Simulation summary

Within r2SCAN, SrCaIr2O6 [C2/m] (remark: another spin order may be lower) is found to have a net moment of 1.94 μB/formula unit.
Within PBEsol+SOC, VO2At [Cmcm] (remark: another spin order may be lower) is found to have a net moment of 0.95 μB/formula unit.
Within r2SCAN, W4Mn [I4/m] is found to have a net moment of 0.00 μB/formula unit.
Within PBE+D3, ZnCuSi2O6 [Cm] (remark: another spin order may be lower) is found to have a net moment of 1.00 μB/formula unit.
Within HSE06, Zr2Co2Au [Immm] (remark: doubtful: it relaxed to a cell whose proportions differ from the given one's by over 8%; another spin order may be lower) is found to have a net moment of 1.66 μB/formula unit.
Fe5Te4 [I4/m] was studied in PBEsol (remark: other calculations of this phase find no net moment), where its net moment equals 11.31 μB/formula unit.
CrFe2ZnN [P4/mmm] was studied in optB88-vdW (remark: another spin order may be lower), where its net moment equals 4.66 μB/formula unit.
Within r2SCAN, Ni2GaAl [P4/mmm] is found to have a net moment of 0.00 μB/formula unit.
Co5Cu [P-3m1] was studied in RPBE (remark: another spin order may be lower), where its net moment equals 8.24 μB/formula unit.
Within r2SCAN, VMn3P4 [Pm] is found to have a net moment of 0.00 μB/formula unit.
CsZr12Si12Te8Se4I [Cmmm] was studied in r2SCAN+rVV10, where its net moment equals 0.00 μB/formula unit.
Within r2SCAN+rVV10, YC6Te [P3m1] is found to have a net moment of 0.00 μB/formula unit.